We ran Boltzmann equation in r²SCAN+U+rVV10 on BeCo2O4 in Fd-3m (temperature: 300) and found that its r2SCAN+U+rVV10 mean lattice thermal conductivity κ_l at 300 K is 88.8 W m⁻¹ K⁻¹, its κ_lat along the lowest-conductivity axis (T = 300 K, BTE, r²SCAN+U) is 88.83 W m⁻¹ K⁻¹, its r2SCAN+U Boltzmann-transport phonon thermal conductivity anisotropy factor (highest/lowest direction) at T = 300 K is 1.00, its average phonon linewidth-to-frequency ratio at 300 K from the Boltzmann transport equation with r2SCAN+U is 0.20 % and its coherence fraction κ_C/κ_L at 300 K (r2SCAN+U, BTE) is 0.00 %.